formula  symmetry  method  remark  magnetic moment [μB/formula unit]
LuReO2N2  Cmcm  GGA-PBE  -  0.00
monoclinic cobalt pyrovanadate  C2/c, monoclinic  HSE06 hybrid DFT  other calculations of this phase find no net moment  6.00